Task: estimate the SevenNet-0 (machine-learned potential) result for MnCu3 (Cmmm, orthorhombic) (remark: not the ground state).
Answer: unit-cell volume (Z = 2) 99.18 Å³

Task: estimate the DFT-PBEsol result for Li5CuO4 (C2/m, monoclinic).
Answer: conventional cell volume 187.3 Å³ and number of atoms in the cell 20

Task: estimate the DFT-r2SCAN result for Mn2AgAu9 (P4/mmm, tetragonal).
Answer: unit cell volume 206.2 Å³ and number of formula units Z 1

Q: What does DFT-PBEsol give for PbTiCSn (P3m1, trigonal)?
A: The cell volume V (4 atoms) is 84.11 Å³.

Task: estimate the r2SCAN+rVV10 result for α-TeO2 (P41212, tetragonal).
Answer: unit cell volume 175.0 Å³, number of atoms in the cell 12 and volume per atom 14.58 Å³

Q: What does DFT-r2SCAN give for Ca2Rh4Ga3Sn (P-4m2, tetragonal)?
A: The volume of the unit cell is 188.7 Å³, the number of atoms in the cell is 10 and the volume per atom is 18.87 Å³.

Task: estimate the optB88-vdW result for CuGaSe2 (P3m1, trigonal).
Answer: unit cell volume 91.83 Å³, number of formula units Z 1 and volume per atom 22.96 Å³

Q: What does DFT-r2SCAN give for WCrNi14 (P4/mmm)?
A: The unit cell volume is 174.7 Å³, the number of atoms in the cell is 16 and the volume per atom is 10.92 Å³.

Q: What does PBE+U give for BaSrVSnO6 (P3m1, trigonal)?
A: The volume of the unit cell (10 atoms) is 155.1 Å³ and the volume per atom is 15.51 Å³.

Q: What does DFT (LDA) give for Ti2Se (P-3m1, trigonal)?
A: The unit cell volume (Z = 1) is 50.00 Å³ and the volume per atom is 16.67 Å³.

Task: estimate the r2SCAN+D3(BJ) result for CdSiPAs (I212121, orthorhombic).
Answer: conventional cell volume 355.1 Å³ and number of formula units Z 4

Q: What does DFT-HSE06 give for LuS2 (C2/m)?
A: The unit cell volume is 261.4 Å³ and the number of formula units Z is 4.

Q: What does r2SCAN+rVV10 give for GdCrB4 (Pbam)?
A: The cell volume is 238.8 Å³, the number of formula units Z is 4 and the volume per atom is 9.950 Å³.

Q: What does r2SCAN+D3(BJ) give for AgScO2 (P4/mmm)?
A: The conventional cell volume (Z = 1) is 55.50 Å³.

Task: estimate the r2SCAN+D3(BJ) result for C6H8Ga2O4 (P-1, triclinic).
Answer: unit-cell volume (Z = 1) 194.7 Å³

Q: What does DFT-r2SCAN give for TiNbWAl9 (Fmm2, orthorhombic)?
A: The unit cell volume (48 atoms) is 735.9 Å³ and the volume per atom is 15.33 Å³.